DFT results

[r2SCAN meta-GGA] Sr2InAl3 (Cm): volume of the conventional unit cell = 314.8 Å³, number of atoms in the cell = 12
[DFT (PBEsol)] WRu8 (I4/mmm): cell volume V (Z = 2) = 245.5 Å³